Simulation summary

r2SCAN+rVV10 gives C16H26N2O7 (P1) a B_0 of 16 GPa.
r²SCAN gives LiPuOTe (P4/nmm) a calculated E_g (with SOC) of 0.10 eV.
r²SCAN gives Na2CoMn2S6 (C2/m) a worst-axis resistivity scaling figure of merit ρ_0 × λ of 142 ×10⁻¹⁶ Ω m² and a current spin polarisation P of 100 %.
r²SCAN gives the (110) surface of VAlAsO (P4/nmm) (ending in half a plane of AlAs over VO) a vertical relaxation of surface aluminum (negative towards the centre of the slab) of -0.71 Å and a vertical relaxation of surface arsenic (negative towards the centre of the slab) of 0.53 Å.
r²SCAN gives CaCe3P4 (Cmmm) a plasma energy of 0.64 eV, a Fermi-surface rms average of v_F of 0.48 ×10⁵ m/s, a product of electrical resistivity ρ and carrier mean free path λ of 85.0 ×10⁻¹⁶ Ω m², a minimum unscreened plasma frequency of 0.54 eV, a max. plasma freq. of 0.72 eV and a ρ × λ (best axis) of 66.0 ×10⁻¹⁶ Ω m².
HSE06+SOC gives the interface of GaAs with Al0.0625Ga0.9375As0.875Sb0.125, coherently strained to (001)-oriented GaAs a ΔE_c (Al0.0625Ga0.9375As0.875Sb0.125 relative to GaAs) of 0.026 eV, a ΔE_v (GaAs relative to Al0.0625Ga0.9375As0.875Sb0.125) of -0.181 eV, a calculated energy gap of GaAs of 1.304 eV and a calculated energy gap of Al0.0625Ga0.9375As0.875Sb0.125 of 1.150 eV.
r2SCAN+rVV10 gives BiPtAlSe4 (Cm) a density ρ of 7.05 g/cm^3, a ΔE vs. competing phases of 65 meV per atom and a cohesion energy of 3.90 eV atom⁻¹.
HSE06 gives Mn3Co4Ge (I4/mmm) a total magnetic moment per atom of 2.21 Bohr magnetons per atom.